Computed values

amorphous Al32B31Si25Zr12 oxide by r2SCAN+rVV10 (remark: a learned potential made the glass) => longitudinal speed of sound 5.71 km/s, transverse acoustic velocity 3.28 km/s
MnCo2Al3 [P4/mmm] by DFT-r2SCAN => mean onsite force constant of the manganese atoms 157 N/m, mean onsite force constant of the cobalt atoms 185 N/m, mean onsite force constant of the aluminum atoms 169 N/m
tetragonal VRu [P4/nmm, #129] by PBEsol+DMFT => largest paramagnetic-state d-shell local moment at long times 0.115 μ_B, highest instantaneous on-site magnetic moment of the d electrons 1.806 μ_B, quasiparticle mass enhancement 1.199
orthorhombic MoB4 [Immm, #71] by DFT-r2SCAN => volumetric mass density 5.44 g cm⁻³, formation energy with respect to competing phases 96 meV atom⁻¹, cohesive energy 6.25 eV/atom, density of states at the Fermi level 0.07 per eV per atom [lab value: MoB4 (P63/mmc): density = 6.176 g/cm³]
Ca2Sn2SeS3 [I4/mmm] by DFT-HSE06 => computed bandgap energy 0.00 eV
orthorhombic Ag2MgScF7 [Imm2, #44] by r2SCAN shifted to the HSE06 gap => lowest photon energy with direct absorption coefficient α_dir ≥ 1 μm⁻¹ 5.13 eV, computed absorption onset relative to the band gap 1.03 eV, lowest photon energy with direct absorption coefficient α_dir ≥ 10 μm⁻¹ 6.60 eV, α_direct at λ = 589 nm 0.00 per μm, limiting efficiency of a 0.5-micrometre-thick solar cell based on the direct absorption spectrum 0.0 %
Ca8GaAl2 [C2/m] by DFT-r2SCAN => magnetic moment on the gallium atom -0.10 μ_B, magnetic moment on the aluminum atom -0.03 μ_B
SnC2N4 [Pn-3m] by vdW-DF3-opt2 => lowest optical phonon frequency at Γ (imaginary shown as negative) -155.3 cm⁻¹
Ca3Ga2Ge2 [Immm] by r2SCAN+SOC => DOS within ~0.4 eV of E_F 0.252 states/eV per atom
Y2NiSn6 [Cmmm] by DFT-r2SCAN => C44 40.0 GPa, C55 59.8 GPa, C66 44.6 GPa
monoclinic Na2ZnB6O11 [C2/c, #15] by DFT-r2SCAN => vibrational free energy at 50 K 113 meV atom⁻¹, vibrational free energy at 100 K 111 meV atom⁻¹, vibrational free energy at 200 K 104 meV atom⁻¹, vibrational free energy at 298 K 92 meV atom⁻¹, vibrational free energy at 600 K 26 meV atom⁻¹, vibrational free energy at 1000 K -109 meV atom⁻¹
monoclinic IrAsP [P21/c, #14] by DFT-r2SCAN => energy separation between the two highest valence bands 0.00 eV
tetragonal EuRh2P2 [I4/mmm, #139] by DFT-r2SCAN => d ln M/d ln V 0.06, bulk modulus (K) 146 GPa
rhombohedral InGaZnO4 [R3m, #160], -4.5% uniaxial strain parallel to [11-20] by DFT-PBEsol (remark: doubtful) => mean clamped-ion dielectric constant 4.607, static refractive index n(0) averaged over directions 2.147 [lab value: unstrained InGaZnO4 (phase not stated): electronic permittivity = 3.6]
rhombohedral MgCoFe4O8 [R3m, #160] by r2SCAN+U => mean Bader charge on magnesium atoms 1.75 e, mean Bader charge on cobalt atoms 1.37 e, mean Bader charge on iron atoms 1.89 e, mean Bader charge on oxygen atoms -1.33 e
hexagonal LaNiCu [P-6m2, #187] by DFT-r2SCAN => reflectivity at 450 nm 58 %, reflectivity at 550 nm 58 %, reflectivity at 633 nm 58 %, reflectivity at 650 nm 58 %